Computed values

## triclinic Cu9Se8 (P1)
r2SCAN meta-GGA results
average Bader volume of Cu: 14.0 Å^3
average Bader volume of Se: 25.8 Å^3

## ScTi2N2 (Immm)
r2SCAN meta-GGA results
one-dimensional rms displacement of Sc atoms at 298 K: 0.062 Å
one-dimensional rms displacement of Ti atoms at 298 K: 0.056 Å
one-dimensional rms displacement of N atoms at 298 K: 0.061 Å